Computed values

crystal & space group & method & result \\
\hline
NiCoMnS$_3$ & P2$_1$/m & r2SCAN+rVV10 & distance to the convex hull 172 meV/atom; atomization energy per atom 4.30 eV atom⁻¹; total density of states (TDOS) at E$_F$ 0.28 per eV per atom; bare electronic specific heat coefficient γ 3.96 mJ/(mol K²); density 4.43 g/cm3 \\
MgPd$_3$H & Pm-3m & r²SCAN & distance to the convex hull 0.0 meV/atom; atomization energy per atom 3.72 eV atom⁻¹; total density of states (TDOS) at E$_F$ 0.65 per eV per atom; bare electronic specific heat coefficient γ 7.60 mJ/(mol K²); density 9.01 g/cm3 \\
Hf3Cu2Ga4 & Cm & r²SCAN & distance to the convex hull 19 meV/atom; atomization energy per atom 4.71 eV atom⁻¹; total density of states (TDOS) at E$_F$ 0.42 per eV per atom; bare electronic specific heat coefficient γ 8.82 mJ/(mol K²); density 10.72 g/cm3; spin-orbit-corrected formation energy per atom -0.461 eV atom⁻¹ \\
Hg$_3$MoF$_6$ & C2/m & r2SCAN+U+rVV10 & distance to the convex hull 49 meV/atom; total density of states (TDOS) at E$_F$ 0.08 per eV per atom; bare electronic specific heat coefficient γ 1.9 mJ/(mol K²); density 8.29 g/cm3; spin-orbit-corrected formation energy per atom -1.884 eV atom⁻¹ \\